r2SCAN+rVV10 with HSE06 band edges run on film of cubic BaSnO3(100) on tetragonal Sr4As2O(001) finished: valence band lineup (BaSnO3 measured from Sr4As2O) = -3.02 eV, conduction band lineup (BaSnO3 measured from Sr4As2O) = -2.18 eV
r2SCAN+rVV10 shifted to the HSE06 gap run on Ba2TeBr2 (space group No. 164) finished: optical absorption edge at 1 μm⁻¹ (direct transitions only) = 3.92 eV, calculated absorption onset relative to the band gap = 0.24 eV, optical absorption edge at 10 μm⁻¹ (direct transitions only) = 4.09 eV, α_dir(589 nm) = 0.00 per μm, limiting efficiency of a 0.5-micrometre-thick solar cell based on the direct absorption spectrum = 0.1 %
MACE-MPA-0 (machine-learned potential) run on Sr2ThLi2S5 (space group No. 12) finished: minimum optical phonon frequency ω_min at the Γ point (imaginary modes negative) = 60.67 cm-1
r2SCAN with HSE06 band edges run on BaAgScS3 (space group No. 62), silver on the barium site (Ag(Ba)), in the growth that favours it most finished: formation energy for E_F in the middle of the band gap = 0.30 eV
r2SCAN + spin-orbit coupling run on BaCoO2Br (space group No. 63) finished: Co orbital magnetic moment (spin quantization axis along c) = 0.093 Bohr magnetons, orbital magnetic moment of cobalt with spins along the a axis = 0.091 Bohr magnetons
DFT (r2SCAN) run on La2Rh3As (space group R-3m) finished: imaginary part of the dielectric constant due to interband transitions at 3 eV = 15, imaginary part of the dielectric constant due to interband transitions at 5 eV = 9.4
r2SCAN+rVV10 run on LiAlBr4 (space group I-4) finished: m_e* = 0.42 m0
r2SCAN+rVV10 with HSE06 band edges run on 2D heterostructure InOCl/In2Se3-oct finished: conduction band lineup (InOCl measured from In2Se3-oct) = 0.928 eV